montroydite (mercuric oxide) (Pnma) | r2SCAN+D4 | volume of the conventional unit cell (Z = 4): 131.0 Å³
BaMgSb2Sr (Cmc2_1) | r2SCAN+rVV10 | unit cell volume (20 atoms): 708.2 Å³ | volume per atom: 35.41 Å³
AlTb3 (Pm-3m) | GGA-PBEsol | unit cell volume: 103.4 Å³ | number of formula units Z: 1
full-Heusler AlCo2Cr | PET-OMat-S (machine-learned potential) | cell volume (16 atoms): 185.7 Å³
SiSn (P63mc) | LDA | volume of the conventional unit cell (8 atoms): 212.5 Å³
Br6PdRa (R-3m) | HSE | unit cell volume (hexagonal axes): 794.7 Å³ | number of formula units Z: 3 | volume per atom: 33.11 Å³
Ti2Mo2Ru (I4/mmm) | GGA-PBEsol | unit cell volume (10 atoms): 148.3 Å³ | volume per atom: 14.83 Å³
CoSbTe (P2/m) | r²SCAN | cell volume V (Z = 2): 125.8 Å³ | volume per atom: 20.97 Å³
cubic sodium tungstate | r²SCAN | cell volume (Z = 8): 747.0 Å³ | volume per atom: 13.34 Å³
Co2PtPdSi2 (P-4m2) | r²SCAN | cell volume (6 atoms): 81.56 Å³
3R-gallium selenide | PBE+D3(BJ) | volume of the unit cell (hexagonal axes, Z = 6): 293.0 Å³
CsGeBrI2 (P4/mmm) | PET-MAD-S 1.6 (machine-learned potential) | volume of the unit cell (5 atoms): 195.9 Å³
Ba3O9Te2 (R-3c) | r2SCAN+rVV10 | volume of the unit cell (hexagonal axes): 1256 Å³ | number of atoms in the cell: 84
As4Ba2La2Ni (P2_1/c) | r²SCAN | unit-cell volume (Z = 4): 1084 Å³
ReS8TaW2 (P-6m2) | LDA | volume of the unit cell (12 atoms): 207.7 Å³
perovskite potassium zinc fluoride (Pm-3m) | LDA | cell volume V (Z = 1): 63.13 Å³